Calculated properties

Y₂RhPtAl₄ (space group Amm2); DFT (r2SCAN); interband ε_2 at 0.5 eV 48; interband ε_2 at 0.75 eV 35; interband ε_2 at 1 eV 24; interband ε_2 at 1.25 eV 16; interband ε_2 at 1.5 eV 20; interband ε_2 at 2 eV 18
Sr₂Pd₃PtIn₄ (space group P4̄m2); DFT (r2SCAN); interband ε_2 at 3 eV 5.6; interband ε_2 at 5 eV 5.0
KReCl₆ (space group F4̄3m); r2SCAN+rVV10; interband ε_2 at 3 eV 4.7; interband ε_2 at 5 eV 0.84
Sc₄Zr₅ (space group I4/mmm); DFT (r2SCAN); interband ε_2 at 3 eV 13; interband ε_2 at 5 eV 6.0